Sr2CuGe2 in C2/m was studied in DFT (r2SCAN), where its states at the Fermi level equals 0.50 per eV per atom.

Within DFT (r2SCAN), SrNi₄P₃ (strontium nickel phosphide) in P4/mmm is found to have a states at the Fermi level of 0.60 per eV per atom.